InCa5 (P4/mmm) was studied in r2SCAN, where its energy above hull (E_hull) equals 59 meV/atom, its E_coh per atom equals 2.34 eV per atom, its DOS(EF) equals 0.72 per eV per atom, its band-structure Sommerfeld coefficient γ_band equals 10.14 mJ/(mol K²) and its mass per unit volume equals 2.29 g cm⁻³.
Within r2SCAN, PtCr3N (P-4m2) is found to have an energy above hull (E_hull) of 18 meV/atom, an E_coh per atom of 4.70 eV per atom, a DOS(EF) of 0.74 per eV per atom, a band-structure Sommerfeld coefficient γ_band of 8.70 mJ/(mol K²), a mass per unit volume of 9.80 g cm⁻³ and a formation enthalpy with spin-orbit coupling of -0.512 eV per atom.